[r2SCAN] tetragonal Zr3Ni4Bi2Sb2 [I-42m, tetragonal]: volume = 20.7 Å³ per atom
[r2SCAN] Tl2TiF6 [P-3m1]: volume = 16.1 Å³ per atom
[r2SCAN] hexagonal Ti2NbZn6 [P6/mmm, hexagonal]: volume = 15.1 Å³ per atom
[r²SCAN+D3(BJ)] trigonal Hf2TiTe6 [P-3m1, trigonal]: volume = 29.5 Å³ per atom